* rhombohedral Ba3La3LuO9 (R3, no. 146): WC electron effective mass 0.50 m_0
* monoclinic GaAl2Sb3 (Cc, no. 9), Al interstitial (Al(i)): r2SCAN+rVV10 with HSE06 band edges (remark: further charges may be stable) (+/0) thermodynamic transition level above the valence band edge 1.57 eV, (+/0) thermodynamic transition level below the conduction band edge 0.02 eV
* monoclinic K2PbS2 (P2_1/c, no. 14): r2SCAN+rVV10 energy above hull (E_hull) 18 meV atom⁻¹, cohesive energy per atom 3.28 eV per atom, volumetric mass density 3.72 g cm⁻³, SOC-corrected formation energy -1.034 eV per atom
* Fm-3m Th (110)/P6_3/mcm Y5Si3 (10-10) interface: r2SCAN+rVV10 work of separation W_sep 2.57 J/m², shortest distance across the interface 3.01 Å, work function difference (Th minus Y5Si3) 0.160 eV
* tetragonal ScPd6Sb (P4/mmm, no. 123): r²SCAN G-modulus 57.4 GPa, modulus of elasticity in tension 154 GPa, Poisson's ratio ν 0.34, volumetric mass density 10.5 g cm⁻³, bulk modulus under hydrostatic loading 162 GPa, universal anisotropy index (5G_V/GR + KV/KR − 6) 0.91
* cubic VMo (Fd-3m, no. 227): LDA (remark: without LO-TO splitting) top zone-centre optical mode 303 cm⁻¹
* orthorhombic V4Mo3Ru (Pmmm, no. 47): r²SCAN bulk elastic modulus 247 GPa
* tetragonal LaRhGeSi2 (I4mm, no. 107): r²SCAN Ge 4s electron count per atom (filled states) 1.3, occupied Ge 4s band center relative to the Fermi level -8.82 eV, Ge 4p electron count per atom (filled states) 2.7, occupied Ge 4p band center relative to the Fermi level -3.52 eV, Si 3p electron count per atom (filled states) 2.5, occupied Si 3p band center relative to the Fermi level -3.79 eV
* SrZr4(PO4)6 (R-3), Tb on Sr's site, in the growth that favours it most: r2SCAN with HSE06 band edges E_f(q = +1, EF = E_VBM) -2.25 eV, E_f(q = 0, EF = E_VBM) 3.01 eV, E_f(q = -1, EF = E_VBM) 8.92 eV
* Im-3m Mo (110)/Im-3m Fe (110) interface, coincidence cell 4: r2SCAN+rVV10 work of separation W_sep 5.13 J/m², shortest distance across the interface 2.45 Å, work function difference (Mo minus Fe) -0.0803 eV
* Cu4Au4Zn (I4/mmm): r²SCAN N(EF) with SOC 0.28 per eV per atom
* Ca2BiMnO6 (Cmc21), at 600 K: r2SCAN+U κ-weighted median phonon group velocity for transport along the most conductive direction 2.1 km s⁻¹, median heat-carrier lifetime in the most thermally conductive direction 2.6 ps
* Na2Al2Se3S (C2): r2SCAN+rVV10 atomic volume 24.7 Å3/atom
* glassy B0.688N0.312:H (7 at.% H, ρ = 3.092 g/cm³): r2SCAN+rVV10 (remark: a learned potential made the glass; the glass is under strong stress) electronic dielectric constant εel 9.74, zero-frequency dielectric constant 14.8
* monoclinic BaNbO2(AsO4) (P2_1/c, no. 14): r²SCAN calculated lowest direct bandgap 4.16 eV
* triclinic La2CP (P1, no. 1), (001) face, top layer La, then P: r²SCAN mean surface excess energy per unit area 1.02 J/m², average tensile surface stress (τ11 + τ22)/2 0.6 N/m
* hexagonal Y4MnOSe6 (P6_3mc, no. 186): HSE calculated lowest direct bandgap 2.84 eV
* orthorhombic Cu2SiS3 (Cmc2_1, no. 36), negative charge carriers (e⁻): r2SCAN + SOC Seebeck coefficient S at T = 900 K and doping concentration 1e+18 cm⁻³ -703 uV/K, Seebeck coefficient S at T = 900 K and doping concentration 1e+19 cm⁻³ -506 uV/K, Seebeck coefficient S at T = 900 K and doping concentration 1e+20 cm⁻³ -310 uV/K, Seebeck coefficient S at T = 900 K and doping concentration 1e+21 cm⁻³ -134 uV/K
* tetragonal Mn2AgAu9 (P4/mmm, no. 123): r²SCAN heat of formation -0.15 eV per atom
* orthorhombic Nd2Co2Al (Immm, no. 71): r²SCAN hyperbolic spectral bandwidth Δ(ħω) 0.00 eV, interband ε2 averaged over 800–2500 nm 36
* orthorhombic Pt2HfSn (Cmcm, no. 63): r²SCAN average Pt Bader charge -1.29 e, average Hf Bader charge 1.94 e, average Sn Bader charge 0.64 e
* spinel CdSc2Se4, at 300 K: r2SCAN+rVV10 upper cut-off frequency enclosing 50% of the integrated spectral thermal conductivity κ(ω) 31 cm⁻¹, upper cut-off frequency enclosing 90% of the integrated spectral thermal conductivity κ(ω) 103 cm⁻¹
* orthorhombic Y4SiBr6 (Pbam, no. 55): r2SCAN+rVV10 electronic density of states at the Fermi level N(EF) 0.31 per eV per atom
* orthorhombic Cr3GaC (Cmcm, no. 63), (110) face, 10.9 Å film: BEEF-vdW (remark: doubtful: it includes the strain energy of another functional's geometry) surface formation energy 2.36 J/m²
* Cd3Zn2Se4Te (Cm): HISS atomic volume 27.2 Å3/atom
* triclinic Ni(NO3)2·4H2O (P-1, no. 2): r2SCAN+U+rVV10 energy above hull (E_hull) 0.0 meV atom⁻¹, volumetric mass density 2.36 g cm⁻³
* RuIrZn6 (Pmm2): r²SCAN (remark: elastically unstable) C44 -12.7 GPa, C55 65.9 GPa, C66 45.4 GPa
* monoclinic CaO2 (C2/c, no. 15): r²SCAN phonon free energy at 50 K 62 meV atom⁻¹, phonon free energy at 100 K 61 meV atom⁻¹, phonon free energy at 200 K 53 meV atom⁻¹, phonon free energy at 298 K 37 meV atom⁻¹, phonon free energy at 600 K -51 meV atom⁻¹, phonon free energy at 1000 K -223 meV atom⁻¹
* monoclinic Cs3BSe3O12 (P2_1/c, no. 14): HSE calculated Eg 5.53 eV
* tetragonal SrPt2Zn2 (I4/mmm, no. 139): r²SCAN N(EF) with SOC 0.33 per eV per atom
* cubic TlZnF3 (Pm-3m, no. 221): r²SCAN total magnetic moment per atom 0.00 μ_B/atom
* F-43m ZnSe (100)/P6_3mc ZnS (10-10) [4H polytype] interface: r2SCAN+rVV10 work of separation W_sep 0.556 J/m², shortest distance across the interface 2.28 Å, interface dipole potential -0.252 eV